Calculated properties

Task: estimate the DFT-LDA result for Fe2PBr in R-3m, rhombohedral (at 9 GPa).
Answer: average Fermi velocity 1.805 10⁵ m/s and maximum atom-resolved spin moment 0.901 μB

Q: What does DFT (PBEsol) give for MgCuO2 in P-4m2, tetragonal?
A: The average Fermi velocity is 1.611 10⁵ m/s, the isotropic shear modulus μ (Hill approximation) is 41.78 GPa, the isotropic Young's modulus in the Voigt–Reuss–Hill (VRH) scheme is 112.7 GPa, the elastic stiffness constant C11 is 262.2 GPa, the elastic stiffness constant C12 is 185.0 GPa and the elastic stiffness constant C13 is 92.29 GPa.

Task: estimate the DFT (PBE) result for TiTaSi2 in P4/mmm, tetragonal (remark: doubtful).
Answer: average Fermi velocity 4.567 10⁵ m/s

Task: estimate the DFT-LDA result for rock-salt ZnS in Fm-3m, cubic.
Answer: average Fermi velocity 4.247 10⁵ m/s and ΔE relative to the ZB phase 272.3 meV atom⁻¹

Task: estimate the DFT (PBE) result for hcp Zn (remark: doubtful).
Answer: average Fermi velocity 13.55 10⁵ m/s

Task: estimate the LAK result for ε-ZrH2 in I4/mmm, tetragonal (remark: doubtful).
Answer: average Fermi velocity 4.082 10⁵ m/s

Task: estimate the DFT (PBEsol) result for B2 CoAl (+1% uniaxial strain along [001]) (remark: doubtful).
Answer: average Fermi velocity 2.920 10⁵ m/s

Q: What does PBE+D3(BJ) give for InGaNSb in R3m, rhombohedral (remark: doubtful)?
A: The average Fermi velocity is 4.519 10⁵ m/s.

Task: estimate the LDA (VWN) result for AuCu3-type ScIn3 in Pm-3m (remark: doubtful).
Answer: average Fermi velocity 6.480 10⁵ m/s

Task: estimate the DFT (PBEsol) result for delafossite PtCoO2 (+1.5% biaxial strain in the (0001) plane).
Answer: average Fermi velocity 6.195 10⁵ m/s

Q: What does r2SCAN meta-GGA give for L11 PtCu in R-3m (+2% biaxial strain in the (0001) plane)?
A: The average Fermi velocity is 7.228 10⁵ m/s, the intraband plasma frequency ωp (isotropic average) is 6.821 eV, the intraband plasma frequency ωp (E ∥ ab) is 7.663 eV, the c-axis Drude plasma frequency is 4.706 eV, the ρ0λ averaged over transport directions is 8.682 10⁻¹⁶ Ω m² and the product of resistivity and electron mean free path in the ab plane is 6.875 10⁻¹⁶ Ω m².

Task: estimate the DFT (PBE) result for AlCu in Pmma, orthorhombic (remark: doubtful).
Answer: average Fermi velocity 7.554 10⁵ m/s

Task: estimate the r2SCAN meta-GGA result for NiGa2 in P-3m1 (on the lattice of NiAl2) (remark: doubtful).
Answer: average Fermi velocity 6.466 10⁵ m/s

Task: estimate the DFT-LDA result for face-centered cubic Ag.
Answer: average Fermi velocity 14.11 10⁵ m/s

Task: estimate the LDA+SOC result for L12 TiPd3 in Pm-3m.
Answer: average Fermi velocity 2.648 10⁵ m/s

Q: What does PBE+D3(BJ) give for B2 LiMg in Pm-3m (remark: doubtful)?
A: The average Fermi velocity is 9.044 10⁵ m/s.

Task: estimate the AM05 result for Hf2CO in R3m, rhombohedral (on the lattice of Hf2CN) (remark: doubtful).
Answer: average Fermi velocity 3.396 10⁵ m/s

Task: estimate the DFT (PBEsol) result for alpha′-Ag3In (-1% biaxial strain in the (001) plane).
Answer: average Fermi velocity 11.94 10⁵ m/s, intraband plasma frequency ωp (isotropic average) 8.455 eV, intraband plasma frequency ωp (E ∥ ab) 8.486 eV, c-axis Drude plasma frequency 8.393 eV, ρ0λ averaged over transport directions 9.035 10⁻¹⁶ Ω m² and product of resistivity and electron mean free path in the ab plane 8.934 10⁻¹⁶ Ω m²

Q: What does DFT (PBEsol) give for hcp Re in P6_3/mmc, hexagonal (remark: doubtful)?
A: The average Fermi velocity is 5.164 10⁵ m/s.

Q: What does DFT (PBEsol) give for RuSi in P6_3/mmc, hexagonal (remark: doubtful)?
A: The average Fermi velocity is 2.434 10⁵ m/s.

Q: What does DFT (PBE) give for CuAl2 in P-3m1 (remark: doubtful)?
A: The average Fermi velocity is 9.413 10⁵ m/s.

Q: What does r2SCAN meta-GGA give for B2 PdCu in Pm-3m (+2% uniaxial strain along [110])?
A: The average Fermi velocity is 4.180 10⁵ m/s, the intraband plasma frequency ωp (isotropic average) is 5.914 eV, the ρ0λ averaged over transport directions is 10.31 10⁻¹⁶ Ω m², the strain-induced change in total energy is 2.219 meV atom⁻¹ and the uniaxial normal stress (compression negative) is 2.704 GPa.

Task: estimate the r2SCAN meta-GGA result for L12-ordered Pt3Cu.
Answer: average Fermi velocity 4.191 10⁵ m/s

Task: estimate the PW91 result for BaGe in Cmcm, orthorhombic (remark: doubtful).
Answer: average Fermi velocity 3.136 10⁵ m/s